Calculated properties

Cs2SrCeSe4 in P2/m, #10 by r2SCAN+rVV10 shifted to the HSE06 gap => calculated absorption onset relative to the band gap 0.48 eV, direct absorption onset at α = 10 μm⁻¹ 2.54 eV, direct absorption coefficient at 589 nm 0.86 per μm, η_max of an ideal 0.5 μm thick solar cell (direct transitions only) 15.2 %
SrTaF6 in R-3m by r2SCAN shifted to the HSE06 gap => calculated absorption onset relative to the band gap 0.08 eV, direct absorption onset at α = 10 μm⁻¹ 8.89 eV, direct absorption coefficient at 589 nm 0.00 per μm, η_max of an ideal 0.5 μm thick solar cell (direct transitions only) 4.5 %
LiGdMnO3 in Cmcm, #63 by r2SCAN+U shifted to the HSE06 gap => calculated absorption onset relative to the band gap 1.92 eV, direct absorption onset at α = 10 μm⁻¹ 4.89 eV, direct absorption coefficient at 589 nm 0.010 per μm, η_max of an ideal 0.5 μm thick solar cell (direct transitions only) 2.0 %
La2Hf2O5Te2 in I4/mmm by r2SCAN shifted to the HSE06 gap + SOC => calculated absorption onset relative to the band gap 0.16 eV, direct absorption onset at α = 10 μm⁻¹ 3.25 eV, direct absorption coefficient at 589 nm 2.2 per μm, η_max of an ideal 0.5 μm thick solar cell (direct transitions only) 21.5 %